DFT results

With r²SCAN, we obtain for amorphous zirconium-nickel (66.7 at.% Zr and 33.3 at.% Ni) (remark: a learned potential made the glass) a volumetric mass density of 7.09 g/cm^3.
With r²SCAN, we obtain for KPa2P3 in P-3m1 a crystal density of 6.41 g/cm^3, an energy relative to competing phases of 36 meV per atom, a crystal binding energy relative to isolated atoms of 5.13 eV atom⁻¹ and a density of states at the Fermi level of 0.76 per eV per atom.
With r2SCAN+rVV10, we obtain for melt-quenched amorphous Al17Si11.9Hf7.2O63.8 (remark: a learned potential made the glass) a volumetric mass density of 4.29 g/cm^3.
Calculations on Sr2PtGa10 in I4/mmm with r²SCAN yield a crystal density of 6.82 g/cm^3.
With r²SCAN, we obtain for Zr2TaC3 in Immm a crystal density of 8.97 g/cm^3, an energy relative to competing phases of 10 meV per atom, a crystal binding energy relative to isolated atoms of 7.96 eV atom⁻¹ and a density of states at the Fermi level of 0.22 per eV per atom.
With r²SCAN, we obtain for Al2IrO6 in P-31c a crystal density of 6.72 g/cm^3, an energy relative to competing phases of 123 meV per atom and a crystal binding energy relative to isolated atoms of 5.53 eV atom⁻¹.
With r²SCAN, we obtain for Y6O8(O2) in C2/m a crystal density of 5.35 g/cm^3, an energy relative to competing phases of 37 meV per atom and a crystal binding energy relative to isolated atoms of 6.91 eV atom⁻¹.
Calculations on amorphous Sn52Ga31W17 oxide with r2SCAN+rVV10 (remark: a learned potential made the glass) yield a volumetric mass density of 6.36 g/cm^3.
Calculations on melt-quenched amorphous Al21.8Si15.2O63 with r2SCAN+rVV10 (remark: a learned potential made the glass) yield a volumetric mass density of 2.71 g/cm^3.
Calculations on FeAl3Si2 in Pbcn with GGA-PBEsol yield a crystal density of 3.77 g/cm^3, an energy relative to competing phases of -21 meV per atom and a density of states at the Fermi level of 0.30 per eV per atom.
With r2SCAN+rVV10, we obtain for melt-quenched amorphous Al26.7Ge6Ca5.2B2O60.2 (remark: a learned potential made the glass) a mass per unit volume of 3.294 g/cm^3, an elastic modulus (E) of 115.841 GPa, a ⟨CN_cation⟩ of 4.610, an average bond length of 1.882 Å and a ΔE_f of -2.954 eV atom⁻¹.
Calculations on Hf5CuAl3 in P63/mcm with r²SCAN yield a crystal density of 10.13 g/cm^3, an energy relative to competing phases of 86 meV per atom, a crystal binding energy relative to isolated atoms of 5.47 eV atom⁻¹ and a density of states at the Fermi level of 0.66 per eV per atom.